Simulation summary

compound, symmetry, functional, remark, ΔEf [eV/atom]
cubic Tm3Au3Sb4, "I-43d, no. 220", r2SCAN, -, -0.9
Ag2InGaTe4, I-42m, r²SCAN+rVV10, -, -0.3
cubic BaLu2O4, "Fd-3m, no. 227", LAK, doubtful: it includes the strain energy of another functional's geometry, -3.6
rhombohedral Ag4ScSn3Te8, "R-3m, no. 166", r2SCAN, -, -0.4
Cd3(C4O4)2(OH)2, C2/m, r²SCAN+rVV10, -, -0.8
rhombohedral NaCaFe6Ti7TaO24, "R3, no. 146", r²SCAN+U, -, -2.7
rhombohedral Ca3Cu2Al7, "R-3m, no. 166", r2SCAN, -, -0.4
Zr4C2As, Cmcm, r2SCAN, -, -1.0
spinel Yb2CdS4, -, vdW-DF2, -, -1.5
tetragonal Cs2SiCl5Br, "I4mm, no. 107", PBEsol, -, -1.6
Pb2Nb2O3(SeO3)4, C2/c, PBE, -, -1.5
monoclinic CaBiF5, "C2/c, no. 15", r2SCAN, -, -3.2
orthorhombic Ti3As4, "Pnma, no. 62", PET-OMat-S (machine-learned potential), -, -0.6
monoclinic Pb3Se2At2, "C2/m, no. 12", r²SCAN+rVV10, -, -0.6
hexagonal Ru7B3, "P6_3mc, no. 186", r2SCAN, -, -0.1
trigonal BaCa2O3, "P-3m1, no. 164", r2SCAN, -, -3.0
Ca4AgAs, P2/m, SOGGA, doubtful: it includes the strain energy of another functional's geometry, -0.4
orthorhombic HfZr2Pt2NiAl3, "Ima2, no. 46", HSE06, doubtful: it includes the strain energy of another functional's geometry, -1.0
rhombohedral BaSrPdSi, "R3m, no. 160", r²SCAN+SOC, -, -0.6
trigonal InGa5P3As3, "P3m1, no. 156", r2SCAN, -, -0.4
monoclinic Sr2Y4Cu2Fe2O13, "C2/c, no. 15", r²SCAN+U, -, -2.8
rhombohedral Ta2PtAl3, "R-3m, no. 166", r2SCAN, -, -0.7
TaNbCo4Al6, I4/mmm, MACE-MPA-0 (machine-learned potential), -, -0.5
orthorhombic Sc2PoS2, "Immm, no. 71", r²SCAN+rVV10, -, -1.8